Calculated properties

NbSe2Br2 (C2/m), mobile holes (h⁺)
functional: HSE06 + spin-orbit coupling
highest power factor over relaxation time (300 K): 10 ×10¹⁰ W/(m K² s)
highest power factor over relaxation time (600 K): 19 ×10¹⁰ W/(m K² s)
highest power factor over relaxation time (900 K): 20 ×10¹⁰ W/(m K² s)

Ti5AgSn3 (P6_3/mcm)
functional: DFT-r2SCAN
electrons per atom (filled shells, Sn 5p): 3.2
band centre from the Fermi level (filled shells, Sn 5p): -2.90 eV

Y3ScS6 (R-3)
functional: DFT-r2SCAN
electrons per atom (filled shells, Y 4d): 1.7
electrons per atom (filled shells, Sc 3d): 1.6
electrons per atom (filled shells, S 3p): 4.8
band centre from the valence band top (filled shells, S 3p): -1.75 eV

Co2AgCu (R3m)
functional: EAM (force field)
remark: without LO-TO splitting
highest zone-center phonon: 281 cm-1